We ran optB86b-vdW on K2SnI2F2 in I4/mmm and found that its cell volume is 408.4 Å³ and its number of formula units Z is 2.